{"formula": "TlHgAsS3", "sg": "Cmce", "case": "(110) surface, ending in Tl over S and 2 S, from the bulk band edges", "xc": "r2SCAN+rVV10", "surface electron affinity [eV]": 4.02}
{"formula": "AgAlTeSe(110) surface", "sg": "Cc, no. 9", "case": "terminated by Ag over Te, from the bulk band edges", "xc": "r2SCAN+rVV10", "surface electron affinity [eV]": 3.79}
{"formula": "ordered Cd0.5Zn0.5Te(31-3) surface", "sg": "Cm, no. 8", "case": "terminated by CdZnTe2 over CdZnTe2, from the bulk band edges", "xc": "HSE06 hybrid DFT", "surface electron affinity [eV]": 3.77}
{"formula": "CaC2O4(301) surface", "sg": "Pmna, no. 53", "case": "terminated by CaCO2 over CO2, from the bulk band edges", "xc": "r2SCAN meta-GGA", "surface electron affinity [eV]": 3.28}
{"formula": "monoclinic PrAl3(BO3)4(10-2) surface", "case": "terminated by O (out of 3 O) over half a layer of B4O6, 2 O (out of 3 O) and PrAl3, from the bulk band edges", "xc": "HSE06 hybrid DFT", "remark": "4f levels left out", "surface electron affinity [eV]": 2.23}
{"formula": "BeZn3S2Se2", "sg": "R3m", "case": "(11-20) surface, 9.5 Å film", "xc": "r2SCAN meta-GGA", "surface electron affinity [eV]": 3.24}
{"formula": "Ba2Ca2BiSbS(110) surface", "sg": "I4mm, no. 107", "case": "terminated by half a layer of Ca over Ba2BiSbS, from the bulk band edges", "xc": "HSE06 hybrid DFT", "surface electron affinity [eV]": 1.75}
{"formula": "Ba2Ca2Bi2O(001) surface", "sg": "I4/mmm, no. 139", "case": "terminated by Ba over Bi, from the bulk band edges", "xc": "r2SCAN+rVV10", "surface electron affinity [eV]": 2.19}
{"formula": "Ca2Ta2O7(021) surface", "sg": "C2/m, no. 12", "case": "terminated by O over O, from the bulk band edges", "xc": "r2SCAN meta-GGA", "surface electron affinity [eV]": 2.83}
{"formula": "Cs2TlRuF6", "sg": "Fm-3m", "case": "(110) surface, 13.0 Å film", "xc": "HSE06 hybrid DFT", "surface electron affinity [eV]": 2.85}
{"formula": "ZrTiSe2Te2", "case": "Sc_{Zr} in a sheet, 1 in 12", "xc": "HSEsol", "remark": "doubtful", "electron affinity [eV]": 5.07}
{"formula": "Po2Bi2S", "case": "nanosheet, two layers, parallel, Po over Bi", "xc": "PBEsol+D3", "electron affinity [eV]": 4.45}
{"formula": "hexagonal Dy2O3(01-11) surface", "case": "terminated by O over Dy, from the bulk band edges", "xc": "HSE06 hybrid DFT", "remark": "4f levels left out", "surface electron affinity [eV]": 0.64}
{"formula": "BaSm2S4", "sg": "Pnma", "case": "(100) surface, ending in Ba over S, from the bulk band edges", "xc": "HSE06 hybrid DFT", "remark": "4f levels left out", "surface electron affinity [eV]": 2.30}
{"formula": "MnP2O6(100) surface", "sg": "C2/c, no. 15", "case": "terminated by O over O and O, from the bulk band edges", "xc": "r2SCAN+U", "surface electron affinity [eV]": 3.11}
{"formula": "Sr6BiAl(BO3)6", "sg": "R-3", "case": "(10-11) surface, ending in half a plane of AlO2 over O, from the bulk band edges", "xc": "r2SCAN meta-GGA", "surface electron affinity [eV]": 2.05}
{"formula": "Ca2PO3N(001) surface", "sg": "Pnma, no. 62", "case": "terminated by Ca over 2 O, from the bulk band edges", "xc": "r2SCAN meta-GGA", "surface electron affinity [eV]": -0.79}
{"formula": "Mg2Sn2As3P", "sg": "C2", "case": "(110) surface, ending in half a plane of As over Mg, from the bulk band edges", "xc": "r2SCAN+rVV10", "surface electron affinity [eV]": 3.48}
{"formula": "WSSe", "case": "nanosheet", "xc": "SCAN", "remark": "doubtful", "electron affinity [eV]": 4.26}
{"formula": "chalcopyrite CuGaTe2(101) surface", "case": "terminated by Te over Ga, from the bulk band edges", "xc": "r2SCAN+rVV10", "surface electron affinity [eV]": 4.03}
{"formula": "EuMoO4F(100) surface", "sg": "P2_1/c, no. 14", "case": "terminated by O over half a layer of O, Mo, O and O, from the bulk band edges", "xc": "r2SCAN meta-GGA", "surface electron affinity [eV]": 8.28}
{"formula": "InGaSe3", "sg": "P2_1/m, no. 11", "case": "nanosheet, 1 layer", "xc": "DFT-LDA", "remark": "doubtful", "surface electron affinity [eV]": 4.99}
{"formula": "LiRuF6", "sg": "R-3", "case": "(10-14) surface, ending in F over F, from the bulk band edges", "xc": "HSE06 hybrid DFT", "surface electron affinity [eV]": 6.96}
{"formula": "BaSr5Te6", "sg": "C2/m", "case": "(10-1) surface, ending in BaSr5Te6 over BaSr5Te6, from the bulk band edges", "xc": "HSE06 hybrid DFT", "surface electron affinity [eV]": 2.44}